Computed values

According to r²SCAN, NiMnNb in Amm2, No. 38 has a cell volume (Z = 8) of 325.9 Å³.
According to LAK, Tl₂KNaBr₄ in Cmmm, No. 65 has a cell volume V (16 atoms) of 571.1 Å³.